Calculated properties

According to r²SCAN, Ti3NiS6 in R-3 has a unit cell volume (hexagonal axes, 30 atoms) of 507.6 Å³.

At the DFT-LDA level, Ag2CdPbS2Se2 in Fmm2 shows a unit cell volume (Z = 4) of 811.4 Å³.

At the WC level, indium fluoride (InF3) in Fm-3m shows a unit cell volume of 159.1 Å³ and a number of formula units Z of 4.

At the PET-OMat-S (machine-learned potential) level, WAu4 in I4/m shows a unit cell volume of 174.6 Å³ and a number of atoms in the cell of 10.